Simulation summary

r2SCAN with HSE06 band edges run on Y6MoO12 (R-3), Mo interstitial (remark: further charges may be stable) finished: zero-phonon line (ZPL) for electron capture at q = +6 = 1.87 eV, mean phonon energy Eph for capture of an electron by the +6 charge state = 60 meV
r2SCAN with HSE06 band edges run on RbLaW2O8 (C2/m), Eu substitutional on La finished: zero-phonon energy for hole capture at a centre of charge -1 = 3.18 eV, lattice relaxation energy for hole capture by the -1 charge state = 0.52 eV, ⟨ħω⟩ (h⁺ capture, initial q = -1) = 64 meV, lower-bound Huang-Rhys factor for capture of a hole by the defect with charge -1 = 8.1, classical barrier for nonradiative hole capture in charge state -1 = 3.41 eV, vertical emission energy for radiative hole capture by the -1 state = 2.66 eV
r2SCAN with HSE06 band edges run on K4SnO4 (P-1), vanadium substitutional on Sn (remark: further charges may be stable; Its formation energy is below zero at every Fermi level, so either the crystal takes up this defect in bulk, or a competing phase that would limit it isn't listed) finished: zero-phonon energy for hole capture at a centre of charge 0 = 3.01 eV, lattice relaxation energy for hole capture by the 0 charge state = 1.12 eV, ⟨ħω⟩ (h⁺ capture, initial q = 0) = 75 meV, lower-bound Huang-Rhys factor for capture of a hole by the defect with charge 0 = 15.0, classical barrier for nonradiative hole capture in charge state 0 = 0.80 eV, vertical emission energy for radiative hole capture by the 0 state = 1.89 eV
r2SCAN+rVV10 with HSE06 band edges run on BaMgTe2 (Pnma), interstitial Te (remark: further charges may be stable) finished: zero-phonon energy for hole capture at a centre of charge -1 = 1.63 eV, lattice relaxation energy for hole capture by the -1 charge state = 0.68 eV, ⟨ħω⟩ (h⁺ capture, initial q = -1) = 17 meV, lower-bound Huang-Rhys factor for capture of a hole by the defect with charge -1 = 40.7, classical barrier for nonradiative hole capture in charge state -1 = 0.33 eV, vertical emission energy for radiative hole capture by the -1 state = 0.95 eV
HSE06 run on rutile TiO2, Ni substitutional on Ti (remark: further charges may be stable) finished: zero-phonon line (ZPL) for electron capture at q = -1 = 2.61 eV, reorganization energy for electron capture by the q = -1 defect = 1.10 eV, mean phonon energy Eph for capture of an electron by the -1 charge state = 75 meV, lower bound on the electron–phonon coupling strength (Huang–Rhys S) for electron capture at defect charge -1 = 14.6, configuration-coordinate crossing-point barrier for electron capture by the -1 charge state = 0.51 eV, peak photon energy emitted if electron capture by the -1 charge state is radiative = 1.51 eV
r2SCAN with HSE06 band edges run on hexagonal Y2O2S (P-3m1), O vacancy finished: zero-phonon line (ZPL) for electron capture at q = +2 = 2.10 eV, reorganization energy for electron capture by the q = +2 defect = 0.82 eV, mean phonon energy Eph for capture of an electron by the +2 charge state = 34 meV, lower bound on the electron–phonon coupling strength (Huang–Rhys S) for electron capture at defect charge +2 = 24.2, configuration-coordinate crossing-point barrier for electron capture by the +2 charge state = 0.50 eV, peak photon energy emitted if electron capture by the +2 charge state is radiative = 1.28 eV
r2SCAN with HSE06 band edges run on ScInF4 (C2/c), O substitutional on F, at (0.21, 0.46, 0.69), Wyckoff 8f finished: zero-phonon line (ZPL) for electron capture at q = 0 = 2.53 eV, reorganization energy for electron capture by the q = 0 defect = 1.30 eV, mean phonon energy Eph for capture of an electron by the 0 charge state = 44 meV, lower bound on the electron–phonon coupling strength (Huang–Rhys S) for electron capture at defect charge 0 = 29.9, configuration-coordinate crossing-point barrier for electron capture by the 0 charge state = 0.29 eV, peak photon energy emitted if electron capture by the 0 charge state is radiative = 1.23 eV
r2SCAN with HSE06 band edges run on ZnSnAsP (I212121), Sn vacancy defect finished: zero-phonon line (ZPL) for electron capture at q = +2 = 0.91 eV, reorganization energy for electron capture by the q = +2 defect = 0.20 eV, peak photon energy emitted if electron capture by the +2 charge state is radiative = 0.71 eV, PL FWHM (300 K, electron capture, initial charge +2) = 0.25 eV
r2SCAN with HSE06 band edges run on Ga(IO3)3 (P63), interstitial H finished: zero-phonon energy for hole capture at a centre of charge -1 = 3.14 eV, lattice relaxation energy for hole capture by the -1 charge state = 1.03 eV, ⟨ħω⟩ (h⁺ capture, initial q = -1) = 49 meV, classical barrier for nonradiative hole capture in charge state -1 = 1.09 eV, vertical emission energy for radiative hole capture by the -1 state = 2.11 eV, photoluminescence linewidth at 300 K for recombination of a valence-band hole with the defect in charge state -1 = 0.61 eV
r2SCAN+rVV10 with HSE06 band edges run on MoS2 (P63/mmc), Ta on Mo's site (remark: further charges may be stable; The perfect crystal gains by a distortion that a defect or a carrier set off in another calculation, so it is probably unstable at 0 K, and these numbers are for the undistorted form) finished: zero-phonon line (ZPL) for electron capture at q = 0 = 1.29 eV, reorganization energy for electron capture by the q = 0 defect = 0.02 eV, peak photon energy emitted if electron capture by the 0 charge state is radiative = 1.27 eV, PL FWHM (300 K, electron capture, initial charge 0) = 0.07 eV
r2SCAN with HSE06 band edges run on NiAs-type BaO (P63/mmc), Ba vacancy finished: zero-phonon line (ZPL) for electron capture at q = -1 = 3.09 eV, reorganization energy for electron capture by the q = -1 defect = 0.64 eV, mean phonon energy Eph for capture of an electron by the -1 charge state = 34 meV, lower bound on the electron–phonon coupling strength (Huang–Rhys S) for electron capture at defect charge -1 = 18.9, configuration-coordinate crossing-point barrier for electron capture by the -1 charge state = 2.34 eV, peak photon energy emitted if electron capture by the -1 charge state is radiative = 2.45 eV
r2SCAN with HSE06 band edges run on Pb3ZrTi2O9 (Cm), Al substitutional on Ti, Wyck. 2a, frac. coords. 0.31 0 0.82 finished: zero-phonon line (ZPL) for electron capture at q = 0 = 3.02 eV, reorganization energy for electron capture by the q = 0 defect = 0.87 eV, mean phonon energy Eph for capture of an electron by the 0 charge state = 44 meV, lower bound on the electron–phonon coupling strength (Huang–Rhys S) for electron capture at defect charge 0 = 20.1, configuration-coordinate crossing-point barrier for electron capture by the 0 charge state = 1.32 eV, peak photon energy emitted if electron capture by the 0 charge state is radiative = 2.15 eV
r2SCAN with HSE06 band edges run on wurtzite ZnSe (P63mc), F substitutional on Se finished: zero-phonon energy for hole capture at a centre of charge -1 = 1.52 eV, lattice relaxation energy for hole capture by the -1 charge state = 0.66 eV, ⟨ħω⟩ (h⁺ capture, initial q = -1) = 21 meV, lower-bound Huang-Rhys factor for capture of a hole by the defect with charge -1 = 31.7, classical barrier for nonradiative hole capture in charge state -1 = 0.29 eV, vertical emission energy for radiative hole capture by the -1 state = 0.87 eV
HSE06 run on cation-ordered rocksalt Li3NbO4, Mg substitutional on Li (remark: further charges may be stable) finished: zero-phonon energy for hole capture at a centre of charge 0 = 4.64 eV, lattice relaxation energy for hole capture by the 0 charge state = 1.13 eV, ⟨ħω⟩ (h⁺ capture, initial q = 0) = 78 meV, lower-bound Huang-Rhys factor for capture of a hole by the defect with charge 0 = 14.5, classical barrier for nonradiative hole capture in charge state 0 = 2.73 eV, vertical emission energy for radiative hole capture by the 0 state = 3.51 eV
r2SCAN with HSE06 band edges run on α-Si3N4, B substitutional on N, Wyck. 2a, frac. coords. 0 0 0.29 finished: zero-phonon energy for hole capture at a centre of charge -1 = 3.91 eV, lattice relaxation energy for hole capture by the -1 charge state = 1.16 eV, ⟨ħω⟩ (h⁺ capture, initial q = -1) = 67 meV, lower-bound Huang-Rhys factor for capture of a hole by the defect with charge -1 = 17.3, classical barrier for nonradiative hole capture in charge state -1 = 1.64 eV, vertical emission energy for radiative hole capture by the -1 state = 2.76 eV
r2SCAN with HSE06 band edges run on β-LiAsSe2, Ge substitutional on As finished: zero-phonon line (ZPL) for electron capture at q = 0 = 0.88 eV, reorganization energy for electron capture by the q = 0 defect = 0.24 eV, mean phonon energy Eph for capture of an electron by the 0 charge state = 23 meV, peak photon energy emitted if electron capture by the 0 charge state is radiative = 0.65 eV